crystal; method; remark; vibrational entropy at 300 K [k_B per atom]; zero-point energy [meV/atom]
Ti₀.₈₃Pb₀.₁₇O₁.₈₃ glass; r2SCAN+rVV10; a learned potential made the glass; 2.37; 69.9
Ge₀.₄₁Te₀.₅₉ glass; r2SCAN+rVV10; a learned potential made the glass; 5.58; 20.4
Fe₀.₆₂Si₀.₁₂B₀.₂₆ glass; DFT (r2SCAN); a learned potential made the glass; 2.73; 55.7
amorphous Si75Zr25 oxide; r2SCAN+rVV10; a learned potential made the glass; 1.88; 95.4
amorphous Ge5Te81Se14; r2SCAN+rVV10; a learned potential made the glass; 6.05; 17.8
Ta₀.₅₆Nb₀.₃Bi₀.₁₄O₂.₃₆ glass; r2SCAN+rVV10; a learned potential made the glass; 2.54; 69.5
Si₀.₇₁K₀.₂₉O₁.₅₆₅ glass; r2SCAN+rVV10; a learned potential made the glass; 2.18; 92.3
Ge₀.₆₁Ti₀.₃₉O₂ glass; r2SCAN+rVV10; a learned potential made the glass; 2.24; 77.9
Ga₀.₂₈Ge₀.₂₉Te₀.₂₆Se₀.₁₇ glass; r2SCAN+rVV10; a learned potential made the glass; 4.79; 26.3
amorphous B42H23Si23N12 at 1.703 g/cm³; r2SCAN+rVV10; a learned potential made the glass; 1.24; 140
Hf₀.₅₉Si₀.₃Al₀.₁₁O₁.₉₄₅ glass; r2SCAN+rVV10; a learned potential made the glass; 2.16; 80.8
amorphous Hf72Al28 oxide; r2SCAN+rVV10; a learned potential made the glass; 2.21; 73.3
amorphous W59Mo31B10; DFT (r2SCAN); "a learned potential made the glass; some cells are partly ordered"; 4.02; 35.1
W₀.₅₇Nb₀.₁₂B₀.₃₁ glass; DFT (r2SCAN); a learned potential made the glass; 3.27; 50.9
Al₀.₃₄Sn₀.₃₂In₀.₂Ga₀.₁₄O₁.₆₆ glass; r2SCAN+rVV10; a learned potential made the glass; 2.15; 74.8
Zn₀.₅₅In₀.₂₄Ga₀.₂₁O₁.₂₃ glass; r2SCAN+rVV10; a learned potential made the glass; 2.72; 61.0
Co₀.₈₇Nb₀.₁₃ glass; DFT (r2SCAN); "a learned potential made the glass; some cells are partly ordered"; 3.67; 35.3
Ta₀.₇₆Ti₀.₁₄Si₀.₁O₂.₃₈ glass; r2SCAN+rVV10; a learned potential made the glass; 2.35; 75.1
Si₀.₃₈Ba₀.₃₅B₀.₂₇O₁.₅₁₅ glass; r2SCAN+rVV10; a learned potential made the glass; 2.32; 92.4
amorphous Hf55Si26Al19 oxide; r2SCAN+rVV10; a learned potential made the glass; 2.10; 81.4
Si₀.₆₄B₀.₃Ge₀.₀₆O₁.₈₅ glass; r2SCAN+rVV10; "a learned potential made the glass; the cells have voids"; 1.71; 110
amorphous Al64Sr27Si9 oxide; r2SCAN+rVV10; a learned potential made the glass; 2.07; 82.8
amorphous Cu59Zr41; DFT (r2SCAN); a learned potential made the glass; 4.41; 27.4
Si₀.₂₉B₀.₂₇Al₀.₂₅Ge₀.₁₉O₁.₇₄ glass; r2SCAN+rVV10; a learned potential made the glass; 1.82; 102